Simulation summary

Task: estimate the HSE06 result for the point defect F_{O} in C18H32CdN6O8 (space group C2) (multiplicity 4, Wyckoff letter c, fractional position 0.07, 0.29, 0.31).
Answer: (+/0) donor level above the valence band 3.51 eV, (+/0) donor level below the conduction band 2.77 eV, (0/-) acceptor level above the valence band 5.00 eV and (0/-) acceptor level below the conduction band 1.28 eV

Task: estimate the DD-RSH-CAM result for the point defect H_{i} in indium niobate (InNbO4) (space group C2/m).
Answer: (+/0) donor level above the valence band 4.73 eV and (+/0) donor level below the conduction band 1.77 eV

Q: What does r2SCAN with HSE06 band edges give for the point defect H_{i} in calcium hydroxychloride (Ca(OH)Cl) (space group P6_3mc)?
A: The (+/-) transition level above the valence band is 4.04 eV and the (+/-) transition level below the conduction band is 2.85 eV.

Task: estimate the r2SCAN result for C on O's site next to interstitial Cu in alpha-Al2O3 (space group R-3c) (remark: C_O–Cu_i(+8) may not be converged; C_O–Cu_i(+7) may not be converged; the host may rearrange around C_O–Cu_i(+7); a level of C_O–Cu_i may be missing).
Answer: (8+/7+) transition level above the valence band -0.59 eV